DFT results

Q: What does rigid-ion Morse (force field) give for BaSr3Ca2O6 (space group C2/m) (remark: doubtful: the cell and its end members may not have kept one structure)?
A: The ΔE_mix vs. P4/mmm SrCaO2 and P4/mmm BaSrO2 is -1.262 meV per atom.